DFT-PBEsol gives cubic Ru4 Sc3 Sn1 [Im-3m] a bulk modulus of 175 GPa. r2SCAN+U gives Mn2FeReO6 [P21/c] an energy above hull of 58 meV/atom, a density of 6.90 g/cm³ and a formation energy with spin-orbit coupling of -1.822 eV/atom. DFT-HSE06 predicts that tetragonal Ga1 Ru2 Ti3 [P4/mmm] (constrained to the Ti$_3$Fe$_2$Ga lattice) has a lowest optical phonon at the zone centre (negative if imaginary) of 129.8 cm⁻¹. DFT-r2SCAN gives monoclinic Hf4 In5 Zn2 [P2/m] a states at the Fermi level per eV per atom of its element (Hf 5d) of 0.50, a states at the Fermi level per eV per atom of its element (Zn 3d) of 0.012, a states at the Fermi level per eV per atom of its element (In 5s) of 0.009 and a states at the Fermi level per eV per atom of its element (In 5p) of 0.12. r2SCAN with HSE06 band edges gives a vacancy on the O sublattice in orthorhombic La$_2$TiO$_5$ (4c site (0.26, 0.25, 0.38), most favorable growth conditions for this defect) (remark: further charges may be stable) a formation energy with Fermi level in mid gap of -2.38 eV. r2SCAN+rVV10 predicts that monoclinic Br2 I2 K2 Sn1 [C2/m] has a hole mass (at 5° from c) of 0.58 m_e, a hole mass (along b) of 0.97 m_e and a hole mass (at 5° from the normal to the bc plane) of 4.6 m_e. r2SCAN+rVV10 predicts that tetragonal Ba2 Pt4 Sb3 Sr1 [P-4m2] has a volume of 25.1 Å³ per atom. r2SCAN+rVV10 with HSE06 band edges gives c-BN(100) grown on Si$_3$Ge(110) [diamond structure (100)] a valence offset (film less substrate) of -2.07 eV and a conduction offset (film less substrate) of 2.90 eV. DFT-r2SCAN gives a (10-11) slab of rhombohedral Hf1 Zn1 [R-3m] a surface energy of 1.91 J/m². r2SCAN+U predicts that monoclinic Ac1 Co1 Na1 O4 [P2$_1$/m] has a mean electron mass of 23.00 electron masses. DFT-r2SCAN predicts that monoclinic Cd3 Cs1 Sn2 [C2/m] has a density of 6.30 g/cm³, an energy above competing phases of 35 meV/atom, a cohesive energy of 1.86 eV/atom and a states at Fermi level of 0.24 per eV per atom. HSE06+D3 gives a sheet of Sc2S2BrI [Pmm2] (2 layers) a cleavage energy of 0.16 J/m².